First-principles data

RPBE run on D019 Fe3Sn (P63/mmc), (10-10) surface finished: COOH adsorption energy (RPBE) = -0.15 eV, HCOO adsorption energy (RPBE) = -0.89 eV, DFT-RPBE adsorption energy of COOH relative to that of HCOO = 0.732 eV